Calculated properties

We ran HSE06 hybrid DFT on Al on Ge's site next to As on Ge's site in diamond-cubic Ge (space group Fd-3m) and found that its defect magnetic moment μ in the q = 0 state is 0 μ_B.